Computed values

According to RPBE, FeSb₂O₄ in P4₂/mbc, no. 135 has a volume of the unit cell (Z = 4) of 478.5 Å³ and a volume per atom of 17.09 Å³. According to HISS, TiNbPtAl₅ in Pmm2, no. 25 has a volume of the unit cell of 123.7 Å³ and a number of formula units Z of 1. According to r2SCAN, Co₃Ge in Pm3̄m, no. 221 has a volume of the unit cell of 46.44 Å³ and a number of formula units Z of 1. According to MACE-MPA-0+D3(BJ) (machine-learned potential), rhombohedral tungsten disulfide has a volume of the unit cell (hexagonal axes) of 159.1 Å³ and a number of atoms in the cell of 9. According to r2SCAN, Tl₂Cu₉Se₆ in P422, no. 89 has a volume of the unit cell (17 atoms) of 318.9 Å³. At the MACE-MPA-0 (machine-learned potential) level, Ti3V2WRh3Ga3 in Imm2 shows a volume of the unit cell (Z = 2) of 346.5 Å³. At the r2SCAN+SOC level, C40 molybdenum disilicide shows a volume of the unit cell (Z = 3) of 119.7 Å³. According to r2SCAN, ScTiB₄ in P6/mmm, no. 191 has a volume of the unit cell (6 atoms) of 55.44 Å³. According to r2SCAN, LaRh₂Ga₂ in P4/nmm, no. 129 has a volume of the unit cell of 188.2 Å³ and a number of atoms in the cell of 10. At the PBEsol level, magnesium cyanamide in R3̄m, no. 166 shows a volume of the unit cell (hexagonal axes) of 130.3 Å³, a number of formula units Z of 3 and a volume per atom of 10.86 Å³. At the PBEsol level, V₃Co₄Ge₄ in Immm, no. 71 shows a volume of the unit cell of 281.9 Å³ and a number of formula units Z of 2. According to r2SCAN+rVV10, InGeTe in R3̄m, no. 166 has a volume of the unit cell (hexagonal axes) of 559.8 Å³ and a number of formula units Z of 6.